Computed values

According to r2SCAN, IrRh (I4$_1$/amd) has a Rh quadrupolar asymmetry parameter η$_Q$ of 0.00.